Calculated properties

B3 BeTe, oxygen-for-tellurium substitution | hybrid DFT (HSE06) | (0/-2) defect level above the top of the valence band: 1.40 eV | (0/-2) defect level below the bottom of the conduction band: 1.29 eV
Be1 Ge1 N2 [Pna2₁], carbon-for-nitrogen substitution, at (0.09, 0.63, 0.39), Wyckoff 4a | hybrid DFT (HSE06) | (+1/0) defect level above the top of the valence band: 0.02 eV | (+1/0) defect level below the bottom of the conduction band: 5.01 eV | (0/-1) defect level above the top of the valence band: 1.42 eV | (0/-1) defect level below the bottom of the conduction band: 3.61 eV
Cu3PS4 [Pmn21], Cu vacancy, site 2a at 0 0.15 0 | r2SCAN with HSE06 band edges | (0/-1) defect level above the top of the valence band: 0.11 eV | (0/-1) defect level below the bottom of the conduction band: 2.13 eV
B4 ZnO, lithium–nitrogen complex (Li_{Zn}–N_{O}) | PBE0 (remark: the host may rearrange around Li_Zn–N_O(+4); the host may rearrange around Li_Zn–N_O(+2)) | (+4/+2) defect level above the top of the valence band: 0.78 eV
CuGaOS [P21/c], Fe on Cu's site | hybrid DFT (HSE06) | (+1/0) defect level above the top of the valence band: 1.26 eV | (+1/0) defect level below the bottom of the conduction band: 0.08 eV
ordered Mg₀.₅Cd₀.₅SiP₂ [I4̄], indium-for-cadmium substitution | r2SCAN with HSE06 band edges | (+1/0) defect level above the top of the valence band: 2.07 eV | (+1/0) defect level below the bottom of the conduction band: 0.04 eV
beta-PbO [Pbcm], oxygen-site vacancy | DD-RSH-CAM (remark: further charges may be stable) | (+2/0) defect level above the top of the valence band: 2.32 eV | (+2/0) defect level below the bottom of the conduction band: 1.06 eV
amorphous La2Hf2O7, Ru on Hf's site, mean over sites | DFT (r2SCAN) (remark: the same calculation in HSE06 failed its lab check; a learned potential made the glass) | (+2/+1) defect level above the top of the valence band: 0.20 eV | (+1/0) defect level above the top of the valence band: 1.61 eV | (0/-1) defect level above the top of the valence band: 2.22 eV | (-1/-2) defect level above the top of the valence band: 2.65 eV
non-crystalline Se₆₀As₄₀, electrons trapped by the film itself, averaged over sites | DFT (r2SCAN) (remark: the same calculation in HSE06 missed its lab check; a learned potential made the glass) | (0/-1) defect level above the top of the valence band: 1.03 eV | (-1/-2) defect level above the top of the valence band: 0.70 eV | (0/-2) defect level above the top of the valence band: 0.86 eV
Al2 Mg1 N4 Si1 [I4̄2m], silicon-site vacancy | hybrid DFT (HSE06) | (-3/-4) defect level above the top of the valence band: 4.47 eV | (-3/-4) defect level below the bottom of the conduction band: 0.01 eV
O2 Rb1 Tm1 [R3̄m], oxygen-site vacancy | hybrid DFT (HSE06) (remark: further charges may be stable; 4f levels left out) | (+2/+1) defect level above the top of the valence band: 2.66 eV | (+2/+1) defect level below the bottom of the conduction band: 2.50 eV | (+1/0) defect level above the top of the valence band: 4.17 eV | (+1/0) defect level below the bottom of the conduction band: 0.98 eV
Al2S3 [I41/amd], P on S's site, site 16h at 0 0.02 0.41 | r2SCAN with HSE06 band edges (remark: further charges may be stable) | (0/-1) defect level above the top of the valence band: 0.68 eV | (0/-1) defect level below the bottom of the conduction band: 1.91 eV
In1 O4 Sb1 [P2₁/c], indium-on-antimony antisite | r2SCAN with HSE06 band edges (remark: further charges may be stable) | (-1/-2) defect level above the top of the valence band: 1.65 eV | (-1/-2) defect level below the bottom of the conduction band: 1.09 eV
non-crystalline Si₄₀N₄₀O₂₀, ruthenium-for-silicon substitution, averaged over sites | hybrid DFT (HSE06) (remark: this method failed its lab check in oxides; a learned potential made the glass) | (+1/0) defect level above the top of the valence band: 0.92 eV | (+1/0) defect level below the bottom of the conduction band: 3.76 eV | (0/-1) defect level above the top of the valence band: 2.10 eV | (0/-1) defect level below the bottom of the conduction band: 2.59 eV | (-1/-2) defect level above the top of the valence band: 3.60 eV | (-1/-2) defect level below the bottom of the conduction band: 1.08 eV
MgZrIrIn [F-43m], Ir vacancy | r2SCAN with HSE06 band edges | (+1/0) defect level above the top of the valence band: 0.80 eV | (+1/0) defect level below the bottom of the conduction band: 0.31 eV | (0/-1) defect level above the top of the valence band: 0.93 eV | (0/-1) defect level below the bottom of the conduction band: 0.18 eV
LiCuCO3 [P21/c], interstitial H | r2SCAN with HSE06 band edges | (+1/0) defect level above the top of the valence band: 0.89 eV | (+1/0) defect level below the bottom of the conduction band: 2.67 eV | (0/-1) defect level above the top of the valence band: 2.02 eV | (0/-1) defect level below the bottom of the conduction band: 1.55 eV
In2 O16 Rb2 Te6 [P1̄], tellurium-on-indium antisite, Wyckoff position 1f (0.5, 0, 0.5) | r2SCAN with HSE06 band edges (remark: further charges may be stable) | (+3/+1) defect level above the top of the valence band: 1.40 eV | (+3/+1) defect level below the bottom of the conduction band: 2.91 eV
Ge1 N6 Sr7 [Pbcn], chromium-for-germanium substitution | r2SCAN with HSE06 band edges (remark: further charges may be stable) | (+2/+1) defect level above the top of the valence band: 1.37 eV | (+2/+1) defect level below the bottom of the conduction band: 0.78 eV
Ba3 Nb2 O18 P4 [P1̄], interstitial oxygen | r2SCAN with HSE06 band edges (remark: further charges may be stable) | (+3/+1) defect level above the top of the valence band: 0.45 eV | (+3/+1) defect level below the bottom of the conduction band: 4.45 eV | (+1/0) defect level above the top of the valence band: 1.25 eV | (+1/0) defect level below the bottom of the conduction band: 3.64 eV | (0/-2) defect level above the top of the valence band: 3.11 eV | (0/-2) defect level below the bottom of the conduction band: 1.78 eV
Mg3 O8 V2 [R3̄m], molybdenum-for-vanadium substitution | r2SCAN with HSE06 band edges (remark: further charges may be stable) | (+1/0) defect level above the top of the valence band: 3.91 eV | (+1/0) defect level below the bottom of the conduction band: 1.07 eV
As1 Cu1 Ga2 Se2 [I4̄m2], carbon-for-arsenic substitution | hybrid DFT (HSE06) | (0/-1) defect level above the top of the valence band: 0.05 eV | (0/-1) defect level below the bottom of the conduction band: 0.83 eV
CuPt2S4 [P2/m], F on S's site, site 2m at 0.25 0 0.76 | r2SCAN with HSE06 band edges | (+1/0) defect level above the top of the valence band: 0.89 eV | (+1/0) defect level below the bottom of the conduction band: 0.01 eV
Mg2 N3 P1 [Cmc2₁], nitrogen-site vacancy, Wyckoff 8b, (x, y, z) = (0.14, 0.2, 0.55) | DD-RSH-CAM (remark: further charges may be stable) | (0/-1) defect level above the top of the valence band: 4.68 eV | (0/-1) defect level below the bottom of the conduction band: 1.34 eV | (-1/-3) defect level above the top of the valence band: 5.46 eV | (-1/-3) defect level below the bottom of the conduction band: 0.56 eV
B1 O2 Se1 Y1 [Cmc2₁], magnesium-for-yttrium substitution | r2SCAN with HSE06 band edges (remark: further charges may be stable) | (0/-1) defect level above the top of the valence band: 0.91 eV | (0/-1) defect level below the bottom of the conduction band: 2.37 eV